Computed values

r2SCAN gives Ba2C3 (Pnnm) a minimum optical phonon frequency ω_min at the Γ point (imaginary modes negative) of 56.90 1/cm.
LDA gives Pb4CdSe2Te3 (No. 160) a direction-averaged hole mass mh (harmonic mean) of 0.172 m₀.
r2SCAN predicts that La4GaN2 (No. 63) has a D_calc of 6.51 g/cc.
r2SCAN+rVV10 predicts that C11H12ClN3O (No. 2) has a heat of formation of -0.20 eV/atom.
Measurements on LaBr3 (P63/m) find a formation enthalpy of -907.2 kJ/mol, or -2.351 eV/atom. r2SCAN+rVV10 predicts that LaBr3 (No. 63) has a heat of formation of -2.29 eV/atom.
r2SCAN gives KLuBeF6 (No. 11) a potassium electric field gradient (Vzz) of 0.70 ×10²¹ V/m², an electric field gradient asymmetry η at the potassium nucleus of 0.78, an abs(CQ) for K of 1.02 MHz, a max. NQR freq. (K) of 0.561 MHz, a lutetium electric field gradient (Vzz) of 9.12 ×10²¹ V/m² and an electric field gradient asymmetry η at the lutetium nucleus of 0.81.
r2SCAN predicts that HfCr2 (Fd-3m) has a 5d orbital population per Hf atom (occupied states) of 3.1, an occupied Hf 5d band center relative to the Fermi level of -1.63 eV, a 3d orbital population per Cr atom (occupied states) of 5.1 and an occupied Cr 3d band center relative to the Fermi level of -1.76 eV.
r2SCAN gives Sc2Pt2Au (No. 127) a CIELAB lightness L* of 76, a CIELAB a* of 2, a color parameter b* of 4 and a chroma in the CIE L*a*b* colour space of 5.
HSE06 gives a (110) slab of thortveitite-type Co2P2O7 (thickness t = 15.0 Å) (remark: doubtful: two programs disagree under PBEsol) a calculated Eg of 4.43 eV.
PBEsol predicts that a (110) film of InP (about 10 Å thick, with As for the outermost P) has a calculated Eg of 0.87 eV.
HSE06 predicts that FrLiCdO2 (No. 12) has a calculated minimum direct band gap of 2.60 eV, a bandgap calculated with spin–orbit coupling (SOC) of 2.48 eV and a calculated Eg^dir (with SOC) of 2.58 eV.
In the lab, undoped MgCu2SiS4 (orthorhombic, Pmn21) shows a band gap of 3.2 eV. HSE06 gives a substitutional Hf impurity at the Cu site in wurtzite-stannite MgCu2SiS4 (1/8 substitution) a calculated largest eigenvalue gap in the neighborhood of the Fermi level of 1.143 eV, a calculated HOMO-LUMO gap of 1.143 eV and a total spin moment per cell of 1 Bohr magnetons.
HSE06 gives Cl on O's site in 2H-CuScO2 (P63/mmc) (remark: further charges may be stable) a (+/−) CTL above the VBM of 2.83 eV and a (+/−) CTL below the CBM of 0.84 eV.
r2SCAN predicts that RbNa2BO3 (No. 59) has an isochoric specific heat capacity (298 K) of 0.689 J/(g K).
r2SCAN+rVV10 predicts that NpF5 (No. 15) has a cell volume per atom of 15.6 Å3/atom.
LDA gives Ti2CuPd5 (No. 139) ((001) plane strained biaxially by -3.6%) a net spin moment of 0.08 Bohr magnetons per atom.